CuAlS2 (Pmn2_1) / DFT-HSE06 (remark: doubtful) / k at 193 nm 0.856